Calculated properties

| Formula | Functional | Remark | Result |
|---|---|---|---|
| Al(001) on Sr-ended SrHfO3(101) (orthorhombic perovskite structure) | r²SCAN+rVV10 | this method failed its lab check | separation work 1.07 J m-2; Wad (capped at 2γ_metal) 1.07 J m-2; Young contact angle θY 96 ° |
| monoclinic Ba2TiO4 (10-1) on cubic ZnTe (110) | r²SCAN+rVV10 | - | ideal work of separation (W_sep) 0.77 J m-2; minimum distance across the interface d_min 1.91 Å; dipole-induced potential shift at the interface -1.85 eV |